DFT results

With r2SCAN+rVV10, we obtain for rhombohedral Li4Hf3S8 (R-3m) a unit cell volume (hexagonal axes) of 889.6 Å³ and a number of formula units Z of 3.
Calculations on rhombohedral antimony selenide with PET-OMAD-S+D3(BJ) (machine-learned potential) yield a unit cell volume (hexagonal axes, Z = 3) of 372.3 Å³ and a volume per atom of 24.82 Å³.